compound	space group	method	dimensionless figure of merit at 600 K, optimized over hole concentration, with the phonon thermal conductivity scaled from 300 K
Na6P4W	P63mc	derived from AMSET without the carriers' screening of phonons (r2SCAN's bands fitted to HSE06's, with spin-orbit coupling), and from the phonons' Boltzmann equation (r2SCAN)	0.249